Computed values

Within PET-OMat-S (machine-learned potential), La3Bi6SbAs2 (C2/m, No. 12) (biaxial ε_∥ = -0.5%, (010) plane) (remark: doubtful: it relaxed to a cell whose proportions differ from the given one's by over 8%) is found to have a lowest optical phonon at the zone centre (negative if imaginary) of 17.22 cm⁻¹.

BaGdAuSe2S (Cmcm, No. 63) was studied in r2SCAN+rVV10, where its energy above hull equals 13 meV/atom, its cohesive energy equals 4.92 eV/atom, its density equals 7.38 g/cm³ and its formation energy with spin-orbit coupling equals -1.782 eV/atom.